Computed values

formula & symmetry & functional & remark & result \\
\hline
Ag$_{2}$CdSnSeS$_{3}$ & Cm & r2SCAN+rVV10 & - & theoretical density 5.18 g/cm³; ΔE vs. competing phases 23 meV per atom; cohesion energy 3.30 eV atom⁻¹ \\
MnTe$_{5}$ & Cmmm & r2SCAN+rVV10 & elastically unstable & theoretical density 6.26 g/cm³ \\